Computed values

PET-MAD-S 1.6 (machine-learned potential) run on TaVC2 [P-6m2, No. 187] (remark: without LO-TO splitting) finished: highest optical phonon frequency at Γ = 751 cm⁻¹
r2SCAN meta-GGA run on KZnCO3F [P-6m2] finished: calculated band gap Eg = 2.08 eV
r²SCAN+U+rVV10 run on MnMoCl6 [R-3, No. 148] finished: heat of formation = -1.25 eV atom⁻¹
G₀W₀@r²SCAN (with r²SCAN's spin-orbit coupling added) run on BaGa2PH2 [Cm, No. 8] finished: calculated min. direct gap (G0W0, incl. SOC) = 1.76 eV, calculated difference between the direct and fundamental band gaps (G0W0+SOC) = 0.00 eV